| compound | space group | functional | result |
|---|---|---|---|
| monoclinic RbKHgCl$_{4}$ | #11 | r2SCAN+rVV10 | mean Bader charge (Rb) 0.88 e; mean Bader charge (K) 0.87 e; mean Bader charge (Hg) 0.83 e; mean Bader charge (Cl) -0.64 e |
| Ni5ZnAl4 | P4/mmm | r2SCAN | mean Bader charge (Ni) -1.56 e; mean Bader charge (Zn) 0.20 e; mean Bader charge (Al) 1.90 e |
| orthorhombic In$_{3}$Se | #74 | r2SCAN+rVV10 | mean Bader charge (In) 0.31 e; mean Bader charge (Se) -0.92 e |
| monoclinic K$_{2}$PbHgF$_{8}$ | #10 | r2SCAN | mean Bader charge (K) 0.91 e; mean Bader charge (Pb) 2.49 e; mean Bader charge (Hg) 1.29 e; mean Bader charge (F) -0.70 e |
| tetragonal Ru$_{2}$CrGe | #123 | r2SCAN | mean Bader charge (Ru) -0.60 e; mean Bader charge (Cr) 0.94 e; mean Bader charge (Ge) 0.26 e |
| tetragonal Mg$_{30}$FeAlO$_{32}$ | #123 | r2SCAN+U | mean Bader charge (Mg) 1.74 e; mean Bader charge (Fe) 0.74 e; mean Bader charge (Al) 2.57 e; mean Bader charge (O) -1.74 e |
| tetragonal CaPt$_{2}$ZnAl | #119 | r2SCAN | mean Bader charge (Ca) 1.46 e; mean Bader charge (Pt) -1.88 e; mean Bader charge (Zn) 0.38 e; mean Bader charge (Al) 1.92 e |
| tetragonal Sc$_{2}$Sn$_{3}$Bi | #141 | r2SCAN | mean Bader charge (Sc) 1.45 e; mean Bader charge (Sn) -0.77 e; mean Bader charge (Bi) -0.59 e |